Calculated properties

Crystal & Symmetry & Theory & Absorption cross section per unit volume of a small sphere in water from 400 to 700 nm [μm²/μm³] & Absorption cross section per unit volume of a small sphere in water from 700 to 1350 nm [μm²/μm³] \\
\hline
rhombohedral InKH & No. 166 & r2SCAN+rVV10 & 16 & 3.4 \\